{"formula": "MnCr₂O₈", "sg": "No. 147", "xc": "r2SCAN+U+rVV10", "formation energy relative to the convex hull [meV/atom]": 99, "calculated density [g cm⁻³]": 3.36}
{"formula": "Rb₂InNpBr₆", "sg": "No. 14", "xc": "r2SCAN+rVV10", "formation energy relative to the convex hull [meV/atom]": 52, "atomisation energy per atom [eV per atom]": 3.52, "calculated density [g cm⁻³]": 4.45, "spin-orbit-corrected formation energy per atom [eV per atom]": -1.686}
{"formula": "Ba2FeUS5", "sg": "Cmc21", "xc": "r2SCAN+rVV10", "formation energy relative to the convex hull [meV/atom]": 16, "atomisation energy per atom [eV per atom]": 5.28, "calculated density [g cm⁻³]": 5.22, "spin-orbit-corrected formation energy per atom [eV per atom]": -1.866}
{"formula": "TlBaUS4", "sg": "I4mm", "xc": "r2SCAN+rVV10", "formation energy relative to the convex hull [meV/atom]": 59, "atomisation energy per atom [eV per atom]": 4.85, "calculated density [g cm⁻³]": 5.61, "spin-orbit-corrected formation energy per atom [eV per atom]": -1.572}